DFT results

crystal	symmetry	system	theory	mean lattice thermal conductivity with one isotope of each element at 300 K by the Boltzmann equation in r2SCAN [W/(m K)]	share of the heat-carrying phonons' scattering that is by four-phonon collisions at 300 K by the Boltzmann equation in r2SCAN [%]	free path beyond which half of the heat is carried at 300 K by the Boltzmann equation in r2SCAN [nm]
Si4TeO11	#167	temperature: 300	r2SCAN	2.00	27.5	4.6